formula	space group	theory	remark	result
Nb5S2	I4/mmm	r2SCAN+rVV10	-	net moment per formula unit 0.00 μB
TaNb2MoCo8	P3m1, no. 156	DFT-HSE06	another spin order may be lower	magnetic moment per formula unit 19.37 μB
Tl6Au5Te6	P-1, no. 2	r2SCAN+rVV10	-	total spin moment per formula unit 0.00 μB
LaY7Ni4F32	Cm, no. 8	r2SCAN+U	the magnetic order is undecided	total spin moment 0.00 μB/formula unit
SrMgCoGa2	P4/mmm	DFT-PBEsol	doubtful	magnetic moment 0.22 μB/formula unit
MnV3O6	P1, no. 1	r2SCAN+U	-	total spin moment 0.00 μB/formula unit
CoNiIr4	P4/mmm, no. 123	DFT (LDA)	another spin order may be lower	net moment per formula unit 1.14 μB
SrPrCuSe3	Pnma, no. 62	r2SCAN+rVV10	4f moments left out	net magnetic moment 0.00 μB/formula unit
LiBeSi	P63/mmc, no. 194	DFT-PBEsol	-	net moment per formula unit 0.00 μB
Sr3Tl2Ge	Cmcm	DFT-PBE	-	total magnetic moment 0.00 μB/formula unit
LiVNi2Sb2	R3m, no. 160	DFT-PBEsol	-	net moment 0.00 μB/formula unit
K2S2O8 (potassium persulfate)	P-1, no. 2	DFT-HSE06	-	net moment 0.00 μB/formula unit
Sr2TiRuO6	P4/mbm	DFT-r2SCAN	the magnetic order is undecided	net magnetic moment 2.0 μB per formula unit
Ti2TaVN6	P4mm	DFT-PBEsol	-	net moment 0.00 μB/formula unit
Ga2MoO6	Pbcn, no. 60	r2SCAN+rVV10	-	net magnetic moment 0.00 μB/formula unit
CoPtNi	I4mm, no. 107	DFT-r2SCAN	-	total spin moment 3.07 μB per formula unit
BaMn2Sb2	I4/mmm, no. 139	MS2	in its own antiferromagnetic order	magnetic moment 0.00 μB per formula unit
VTe (vanadium monotelluride)	Cmcm, no. 63	WC	doubtful: it relaxed to a cell whose proportions differ from the given one's by over 8%	net moment 0.00 μB/formula unit
Zn3CoTe5	P21/c, no. 14	r2SCAN+rVV10	-	net magnetic moment per formula unit 0.00 μB
BeTiN2	P63mc, no. 186	r2SCANh	-	total magnetic moment 0.00 μB per formula unit
AgZn2BO4	I-42m, no. 121	DFT-r2SCAN	-	total magnetic moment per formula unit 0.00 μB
CoNi	Pm-3m, no. 221	DFT-r2SCAN	-	net magnetic moment 2.67 μB per formula unit
Zr4Pb3C2	P3m1, no. 156	DFT-r2SCAN	-	total magnetic moment 0.00 μB/formula unit
Sr7In3O2	Cmmm	DFT-PBEsol	-	net magnetic moment 0.00 μB/formula unit
BeIn6F8	F-43m	r2SCAN+rVV10	-	net moment 0.00 μB/formula unit
cubic Laves phase HfZn2	-	r2SCAN+D4	-	net moment per formula unit 1.03 μB
ScIr3B4	P63/m, no. 176	DFT-r2SCAN	-	net magnetic moment 0.00 μB/formula unit
Ag2MgSiTe4	I-4	DFT-r2SCAN	-	total magnetic moment 0.00 μB per formula unit
Ni3Ge2P	Cmcm	DFT-r2SCAN	-	magnetic moment 0.00 μB/formula unit
Mg3NiZnSn3	Cm, no. 8	DFT-r2SCAN	-	net magnetic moment 0.00 μB/formula unit
TiMn4Mo5	P4/mmm	DFT-r2SCAN	doubtful; another spin order may be lower	magnetic moment per formula unit 4.84 μB
CoAl	P-3m1	PW91	-	magnetic moment 0.00 μB/formula unit